First-principles data

Sr2Bi2O7 (space group Imma), -0.8% [001] uniaxial strain / CHGNet 0.3.0 (machine-learned potential) / strain-induced change in total energy: 0.389 meV/atom / axial stress under uniaxial loading (tensile positive): -0.988 GPa
TiPtHg (space group P4/nmm), +3.6% shear strain between [100] and [001] / MACE-MPA-0 (machine-learned potential) / strain-induced change in total energy: 2.923 meV/atom / shear component of the stress tensor: 1.424 GPa
Cs2PoI6 (space group Fm-3m), +4.5% (110) biaxial strain / r2SCAN+D3(BJ) / strain-induced change in total energy: 12.59 meV/atom / average in-plane normal stress (+ tensile, − compressive): 0.869 GPa
Au4AgIn (space group C2/m), +1.6% uniaxial deformation along [001], cell otherwise fixed / PET-OMAD-S (machine-learned potential) / strain-induced change in total energy: 2.100 meV/atom / axial stress under uniaxial loading (tensile positive): 2.338 GPa
SrCu2Se4 (space group I41/a), +3.6% (001) biaxial strain, out-of-plane dimension fixed / PET-OMat-S (machine-learned potential) / strain-induced change in total energy: 18.40 meV/atom / average in-plane normal stress (+ tensile, − compressive): 2.993 GPa
Pb2CdSnTe4 (space group P4mm), -2.4% biaxial strain in the (110) plane / PET-OMAD-S (machine-learned potential) / strain-induced change in total energy: 14.85 meV/atom / average in-plane normal stress (+ tensile, − compressive): -3.397 GPa
PbGe3Si (space group Imm2), -1.5% [010] uniaxial strain / PET-MAD-S 1.6 (machine-learned potential) / strain-induced change in total energy: 1.470 meV/atom / axial stress under uniaxial loading (tensile positive): -1.220 GPa
Cd4SSe3 (space group Pm), +1.6% biaxial strain in the (001) plane, other dimensions held / revTPSS / strain-induced change in total energy: 4.185 meV/atom / average in-plane normal stress (+ tensile, − compressive): 1.633 GPa
Ge2Bi2Te5 (space group Cm), +1.6% (100) biaxial strain, out-of-plane dimension fixed / GGA-PBEsol / strain-induced change in total energy: 4.697 meV/atom / average in-plane normal stress (+ tensile, − compressive): 1.502 GPa
A15 V3Au (space group Pm-3n), +1.5% biaxial strain in the (111) plane, other dimensions held / PET-MAD-S 1.6 (machine-learned potential) / strain-induced change in total energy: 7.437 meV/atom / average in-plane normal stress (+ tensile, − compressive): 5.410 GPa
Si3GeTe4I4 (space group P1), -2.25% (010) biaxial strain, out-of-plane dimension fixed / PET-OMat-S+D3(BJ) (machine-learned potential) / strain-induced change in total energy: 4.628 meV/atom / average in-plane normal stress (+ tensile, − compressive): -1.020 GPa
V2NiAl2B2 (space group Cmmm), -2% (001) biaxial strain / MACE-MPA-0 (machine-learned potential) / strain-induced change in total energy: 9.132 meV/atom / average in-plane normal stress (+ tensile, − compressive): -6.812 GPa